DFT results

When orthorhombic BaCu₃O₄ in #65 is calculated with r2SCAN, the volume of the conventional unit cell (Z = 2) is 239.0 Å³.

When monoclinic Sc₂Zr₂Se₃S₃ in #6 is calculated with r²SCAN+SOC, the volume of the conventional unit cell (10 atoms) is 231.6 Å³.

When L12 TaRh₃ is calculated with HSE06, the volume of the conventional unit cell is 56.96 Å³ and the number of formula units Z is 1.

We ran LDA on trigonal strontium metaniobate in #162 and found that its volume of the conventional unit cell (Z = 1) is 122.8 Å³ and its volume per atom is 13.64 Å³.

When Y4Ga2O in I4/mmm is calculated with PBEsol, the volume of the conventional unit cell is 312.5 Å³ and the number of formula units Z is 2.

We ran r2SCAN on rhombohedral In₄GaAsSb₄ in #160 and found that its volume of the conventional unit cell (hexagonal axes) is 977.8 Å³ and its number of atoms in the cell is 30.

When trigonal BaLa₂Co in #164 is calculated with PET-OMat-S (machine-learned potential), the volume of the conventional unit cell (Z = 1) is 149.9 Å³ and the volume per atom is 37.47 Å³.

When cubic Ti₂MoCo in #225 is calculated with r2SCAN, the volume of the conventional unit cell is 227.4 Å³, the number of formula units Z is 4 and the volume per atom is 14.21 Å³.